First-principles data

rhombohedral yttrium oxyfluoride / an estimate of Ce³⁺'s light (r2SCAN+U ΔSCF and a learned potential's force constants) / estimated Stokes shift of the Ce³⁺ emission: 0.22 eV / estimated PL linewidth of each Ce(III) doublet component at room temperature: 202 meV